Ni6SiSe2 (I4mm)
functional: PBE
cell volume V: 241.4 Å³
number of atoms in the cell: 18
volume per atom: 13.41 Å³

LaOS (Cmce)
functional: r²SCAN+rVV10
cell volume V (Z = 8): 463.9 Å³
volume per atom: 19.33 Å³

GaAl2As3 (I-4m2)
functional: SCAN
cell volume V (12 atoms): 273.5 Å³

Hg-1223 (Cu3Ca2Ba2HgO8)
functional: PBEsol
cell volume V: 235.5 Å³
number of atoms in the cell: 16
volume per atom: 14.72 Å³

Au3Cu4YO12 (Im-3)
functional: r2SCAN
cell volume V: 412.8 Å³
number of formula units Z: 2

cubic scandium(III) nitride
functional: MS2
cell volume V (8 atoms): 90.90 Å³

ZnCoSc (Imma)
functional: PBEsol
cell volume V: 171.6 Å³
number of atoms in the cell: 12
volume per atom: 14.30 Å³

V3Si (I-42m)
functional: r2SCAN
cell volume V (32 atoms): 422.7 Å³
volume per atom: 13.21 Å³